Calculations on InAl₂Sb₃ [No. 9] with r2SCAN+rVV10 yield a unit cell volume of 739.7 Å³ and a number of atoms in the cell of 24.
Calculations on Hf20TlC16Sb8 [P-3m1] with r2SCAN+rVV10 yield a cell volume V (Z = 1) of 785.2 Å³ and a volume per atom of 17.45 Å³.
With DFT-r2SCAN, we obtain for ScCoGe [Pnma] a volume of the unit cell of 181.8 Å³ and a number of formula units Z of 4.
Calculations on PF₅ [No. 194] with SevenNet-l3i5+D3(BJ) (machine-learned potential) yield a unit-cell volume (12 atoms) of 164.7 Å³.
With DFT-PBEsol, we obtain for Pb₂Si₆CGe₇ [No. 156] a unit cell volume of 349.6 Å³ and a number of formula units Z of 1.
With DFT-r2SCAN, we obtain for Zr3NbC2N2 [R-3m] a unit cell volume (hexagonal axes) of 290.5 Å³ and a number of formula units Z of 3.
With GFN1-xTB (tight binding), we obtain for Ga3AlNAs3 [Cm] a volume of the conventional unit cell of 325.1 Å³, a number of atoms in the cell of 16 and a volume per atom of 20.32 Å³.
Calculations on CaYbCo₄Ge₄ [No. 65] with rev-vdW-DF2 yield a unit cell volume (20 atoms) of 318.9 Å³.